DFT-LDA predicts that 3R-MoSe2 has a volume of the conventional unit cell (hexagonal axes) of 176.9 Å³ and a number of formula units Z of 3.